Simulation summary

cesium lithium zirconium sulfide CsLiZrS$_{3}$ in Cmcm; r²SCAN; electron DOS effective mass 1.7 m_e; effective density of states for electrons at T = 300 K 5.7e+19 cm⁻³; energy separation between the two lowest conduction bands 0.90 eV; hole effective mass m$_{p}$* 0.66 m_e; DOS effective mass m*$_{DOS}$ (holes) 1.2 m_e; 300 K effective density of valence-band states N$_{V}$ 3.2e+19 cm⁻³
AgOCN in P21/m, electrons; HSE06 with spin–orbit coupling; maximum power factor divided by relaxation time at 300 K with a Seebeck coefficient magnitude of at least 100 μV/K 9.6 ×10¹⁰ W/(m K² s)